Within HSE, a Fe substitutional on B in chalcopyrite CuBS$_{2}$ (sublattice concentration 1/8) is found to have a theoretical energy gap between occupied and unoccupied states of 1.417 eV, a total spin magnetic moment of the cell of 5 μB and a largest single-site spin moment (m$_{max}$) of 3.750 μB. Ag$_{2}$CaCl$_{4}$ (C2/m) was studied in r²SCAN, where its mean distance between the Cl site and its first-shell neighbors equals 2.687 angstrom. Electron carriers in Ag$_{2}$SiSe$_{3}$ (Cc) was studied in r2SCAN+SOC, where its maximum PF/τ at 900 K with a Seebeck coefficient of at least 100 μV/K in magnitude equals 9.5 ×10¹⁰ W/(m K² s). Ru(10-10) (P6$_{3}$/mmc) grown on ZrH$_{2}$(101) (I4/mmm) was studied in r2SCAN+rVV10, where its work per unit area to separate the interface into two free surfaces equals 3.84 J/m^2, its shortest interatomic distance across the interface equals 1.77 angstrom and its contact potential difference equals 1.08 eV. WPt5Zn4 (P4/mmm) was studied in r²SCAN, where its C$_{abs}$/V of a small sphere in water (400–700 nm) equals 17 μm²/μm³ and its C$_{abs}$/V of a small sphere in water (700–1350 nm) equals 4.4 μm²/μm³. BaMoO$_{3}$ (Cm) was studied in r2SCAN+U, where its conduction-band density-of-states effective mass equals 7.6 mₑ, its effective density of states for electrons at T = 300 K equals 5.3e+20 cm^-3, its energy of the next same-spin conduction band above the lowest conduction band equals 0.12 eV, its hole effective mass m$_{p}$* equals 1.8 mₑ, its DOS effective mass m*$_{DOS}$ (holes) equals 3.5 mₑ and its effective valence band density of states (300 K) equals 1.6e+20 cm^-3. The (10-11) surface plane of MnFe$_{3}$ (P6$_{3}$/mmc) (top layer half a layer of Fe, then 2 Fe and, on the other side, top layer half a layer of Fe, then MnFe) was studied in r²SCAN, where its average surface energy equals 2.23 J/m^2 and its average tensile surface stress (τ$_{11}$ + τ$_{22}$)/2 equals 0.7 N/m. CsAgTe (P-6m2) was studied in PET-MAD-S 1.6 (machine-learned potential), where its min. optical phonon freq. at Γ (imag. as negative) equals 56.12 cm-1.